{"formula": "Ga4SSe3", "sg": "P63mc, hexagonal", "xc": "r2SCAN+rVV10", "effective mass of electrons [m_e]": 0.42}
{"formula": "film of Pbam calcium orthostannate (101) on P212121 silver metagermanate (001)", "xc": "r2SCAN+rVV10", "W_sep [J/m^2]": 1.47, "shortest interatomic distance across the interface [Å]": 2.15, "interface dipole potential step ΔV [eV]": -1.75}
{"formula": "Zr4ZnGaN2", "sg": "P-6m2", "xc": "r²SCAN", "unscreened Drude ħω_p [eV]": 2.86, "minimum principal-axis bare plasma energy ħω_p,min [eV]": 2.36, "lowest plasmon energy [eV]": 15.34, "solar absorptance of an opaque sample [%]": 43, "light transmittance τ_v of a 10 nm layer [%]": 24, "hyperbolic window width [eV]": 0.00}
{"formula": "K2VCl6", "sg": "Immm", "xc": "HSE06", "largest magnitude of the magnetisation integrated over one V-centred atomic sphere [μB]": 0.94}
{"formula": "BeBr3Rb", "sg": "C2/m, monoclinic", "xc": "r2SCAN+rVV10", "effective mass of electrons [m_e]": 0.35}
{"formula": "Ac2CdO6Zr", "sg": "P21/c, monoclinic", "xc": "r²SCAN", "number of 4d electrons per zirconium atom in filled states": 1.7, "Zr 4d-band center vs. VBM (occupied states) [eV]": -2.68, "number of 2p electrons per oxygen atom in filled states": 4.9, "O 2p-band center vs. VBM (occupied states) [eV]": -1.73}
{"formula": "YIrP", "sg": "I41md", "xc": "r²SCAN", "reflectivity for light of wavelength 450 nm [%]": 45, "reflectivity for light of wavelength 550 nm [%]": 47, "reflectivity for light of wavelength 633 nm [%]": 48, "reflectivity for light of wavelength 650 nm [%]": 49}
{"formula": "MgS2O7", "sg": "P-1", "case": "(101) surface, ending in 2 O over SO2, from the bulk band edges", "xc": "HSE06", "surface ionisation energy [eV]": 10.21}
{"formula": "Ag2HgSiSe3S", "sg": "Cm", "xc": "HSE06", "calculated band gap E_g [eV]": 1.01}
{"formula": "LaPtTe", "sg": "P-6m2, hexagonal", "xc": "HSE12", "atomic volume [A^3/atom]": 25.2}
{"formula": "Br6PuRbSc", "sg": "P-31c, trigonal", "xc": "r2SCAN+rVV10", "K_0 [GPa]": 14}
{"formula": "Cl5KMnSn", "sg": "C2/c, monoclinic", "case": "recoil-free γ-ray resonance absorption by tin-119", "xc": "r2SCAN+rVV10", "Sn isomer shift δ (vs. CaSnO3 or SnO2) [mm/s]": 4.37, "Sn quadrupole splitting [mm/s]": 0.70, "tin electric field gradient (V_zz) [×10²¹ V/m²]": -8.43, "Sn-site field-gradient asymmetry parameter": 0.14}
{"formula": "CaGaOSc2", "sg": "P4/mmm, tetragonal", "xc": "r²SCAN", "Drude plasma energy ħΩ_p [eV]": 2.84, "v_F,rms [×10⁵ m/s]": 3.53, "bulk resistivity × electron mean free path [×10⁻¹⁶ Ω m²]": 21.7, "minimum plasma energy ħω_p [eV]": 2.29, "maximum plasma energy ħω_p [eV]": 3.08, "ρλ along the most favorable axis [×10⁻¹⁶ Ω m²]": 18.1}
{"formula": "AlAuS2", "sg": "P63/mmc, hexagonal", "xc": "r²SCAN", "lowest q = 0 optical phonon frequency ν_opt (minus sign if imaginary) [cm⁻¹]": 34.93, "mean clamped-ion dielectric constant": 7.019, "isotropically averaged refractive index n(λ → ∞)": 2.649, "Δn (n_e − n_o)": 0.363}
{"formula": "AuZn4Zr5", "sg": "P4/mmm, tetragonal", "xc": "r²SCAN", "average interband contribution to Im(ε) in the 800–2500 nm range": 38}
{"formula": "EuFSbZn", "sg": "P4/nmm, tetragonal", "xc": "r²SCAN", "mean Eu Bader volume [Å³]": 19.8, "mean Zn Bader volume [Å³]": 16.2, "mean Sb Bader volume [Å³]": 35.4, "mean F Bader volume [Å³]": 13.7}
{"formula": "Ni4Al", "case": "(001) film, about 7 Å thick, with Ga for the outermost Al", "xc": "r²SCAN", "remark": "doubtful: the cells may be in different spin or electronic states, so their differences needn't come from the stated change", "electronic DOS in a window of about ±0.2 eV centered on the Fermi energy [states/eV per atom]": 1.078, "spin polarization near the Fermi level [%]": -62.28, "largest local magnetic moment (spin contribution) [μB]": 0.520}
{"formula": "BaSiZn", "sg": "P63/mmc, hexagonal", "xc": "r2SCAN+D4", "electronic DOS in a window of about ±0.2 eV centered on the Fermi energy [states/eV per atom]": 0.226}
{"formula": "film of R-3m bismuth(01-12) on Immm Li2PdO2(011)", "xc": "r2SCAN+rVV10", "shortest interatomic distance across the interface [Å]": 3.02, "interface dipole potential step ΔV [eV]": 0.90}
{"formula": "ClGdH2O2", "sg": "P21/m, monoclinic", "xc": "r²SCAN", "number of 1s electrons per hydrogen atom in filled states": 0.3, "H 1s-band center vs. VBM (occupied states) [eV]": -5.29, "number of 3p electrons per chlorine atom in filled states": 5.5, "Cl 3p-band center vs. VBM (occupied states) [eV]": -1.37}
{"formula": "LiHf4TiCo5Sb4Te2", "sg": "P3m1", "xc": "r²SCAN", "rigidity modulus [GPa]": 51, "Young's modulus E [GPa]": 129}
{"formula": "ClF6IRb2", "sg": "P1, triclinic", "xc": "r²SCAN", "average partial charge on rubidium by Bader partitioning [e]": 0.91, "average partial charge on iodine by Bader partitioning [e]": 3.10, "average partial charge on chlorine by Bader partitioning [e]": -0.76, "average partial charge on fluorine by Bader partitioning [e]": -0.69}
{"formula": "SrIn2", "sg": "P63/mmc", "case": "electrons", "xc": "r2SCAN + SOC", "remark": "The undoped crystal's own electrons and holes change the coefficient by 10 μV/K or more up to 10²⁰ per cm³ at 300 K, up to 10²¹ at 600 K and up to 10²¹ at 900 K, and the second set's often at heavier doping and lower temperature too. Those values hang on the overlap, and on giving electrons and holes the same relaxation time. r2SCAN can close a real gap. HSE06 gives these bands no gap", "maximum S²σ/τ at 300 K [×10¹⁰ W/(m K² s)]": 15, "maximum S²σ/τ at 600 K [×10¹⁰ W/(m K² s)]": 44, "maximum S²σ/τ at 900 K [×10¹⁰ W/(m K² s)]": 72}
{"formula": "SSe3Zn4", "sg": "R3m, rhombohedral", "case": "S_i", "xc": "r2SCAN with HSE06 band edges", "300 K emission peak width (FWHM) for capture of a CBM electron by the +1 charge state [eV]": 0.29}